PBEsol+DMFT run on Ti2SiGe3 in Amm2 finished: γ = 13.200 mJ/(mol K²)
PBEsol+DMFT run on Mo3V3Sb2(10-10) surface in R32, #155, d_slab = 4.1 Å finished: γ = 24.024 mJ/(mol K²)
PBEsol+DMFT run on RhYC in P42/mmc, #131, at the lattice parameters of YCoC finished: γ = 3.444 mJ/(mol K²)
PBEsol+DMFT run on ZnRuBa2O6 in Fm-3m, #225, +2% axial strain in the [111] direction (remark: not the ground state) finished: γ = 48.79 mJ/(mol K²)
PBEsol+DMFT run on RuCo2Al3 in P4/mmm finished: γ = 5.994 mJ/(mol K²)
PBEsol+DMFT run on Ti2CSb in P63/mmc, #194 finished: γ = 6.856 mJ/(mol K²)
PBEsol+DMFT run on Fe2IrAl3 in P4/mmm finished: γ = 27.330 mJ/(mol K²)
PBEsol+DMFT run on 211 MAX phase AlTi2C, (10-10) biaxial strain, ε = +1.5% finished: γ = 3.336 mJ/(mol K²); vs measured: unstrained AlTi2C (MAX phase, P63/mmc): Sommerfeld coefficient 4.6 mJ/(mol K²) (low-temperature heat capacity)